{"formula": "IrPdNi2Ge4", "sg": "Pm, No. 6", "xc": "DFT-LDA", "unit cell volume (8 atoms) [Å³]": 113.0, "volume per atom [Å³]": 14.13}
{"formula": "SrTeO4", "sg": "Pbcn, No. 60", "xc": "GGA-PBEsol", "unit cell volume [Å³]": 368.6, "number of formula units Z": 4}
{"formula": "AuCrTe2", "sg": "P-3m1, No. 164", "xc": "vdW-DF-cx", "unit cell volume [Å³]": 91.46, "number of atoms in the cell": 4, "volume per atom [Å³]": 22.86}
{"formula": "Zr2Ti2Ru", "sg": "R-3m", "xc": "HSE", "cell volume (hexagonal axes) [Å³]": 275.6, "number of formula units Z": 3, "volume per atom [Å³]": 18.38}
{"formula": "SnSiGe2O8", "sg": "P2/m, No. 10", "xc": "rigid-ion Morse (force field)", "volume of the conventional unit cell [Å³]": 116.8, "number of formula units Z": 1}
{"formula": "NiPtAl", "sg": "Pnma, No. 62", "xc": "r²SCAN", "cell volume V [Å³]": 156.6, "number of atoms in the cell": 12, "volume per atom [Å³]": 13.05}
{"formula": "ThPb", "sg": "P4/mmm, No. 123", "xc": "r²SCAN", "volume of the unit cell [Å³]": 60.22, "number of atoms in the cell": 2, "volume per atom [Å³]": 30.11}
{"formula": "B2 FeCo", "xc": "EAM (force field)", "cell volume V (2 atoms) [Å³]": 22.75}
{"formula": "Sr2BiAlO5", "sg": "Pc", "xc": "r²SCAN", "volume of the conventional unit cell (Z = 2) [Å³]": 293.2}
{"formula": "Tl3Mn3O3(BO3)2", "sg": "P321", "xc": "r²SCAN", "unit-cell volume [Å³]": 231.9, "number of atoms in the cell": 17}
{"formula": "Ca2ThTe2S2", "sg": "Cmmm, No. 65", "xc": "r²SCAN", "volume of the conventional unit cell [Å³]": 439.2, "number of formula units Z": 2}
{"formula": "NaLiH2", "sg": "R-3m, No. 166", "xc": "r²SCAN", "conventional cell volume (hexagonal axes) [Å³]": 131.0, "number of formula units Z": 3}
{"formula": "B4PBiSb2", "sg": "R3m, No. 160", "xc": "DFT-LDA", "cell volume (hexagonal axes, 24 atoms) [Å³]": 399.7, "volume per atom [Å³]": 16.66}
{"formula": "Ge2Bi2Te5", "sg": "Cm, No. 8", "xc": "DFT-LDA", "cell volume [Å³]": 560.5, "number of atoms in the cell": 18, "volume per atom [Å³]": 31.14}
{"formula": "BaMgIn3", "sg": "I-4m2, No. 119", "xc": "PBEsol+D3(BJ)", "conventional cell volume (10 atoms) [Å³]": 270.3}
{"formula": "quartz-type BPO4", "xc": "MACE-MPA-0 (machine-learned potential)", "unit cell volume [Å³]": 180.8, "number of atoms in the cell": 18}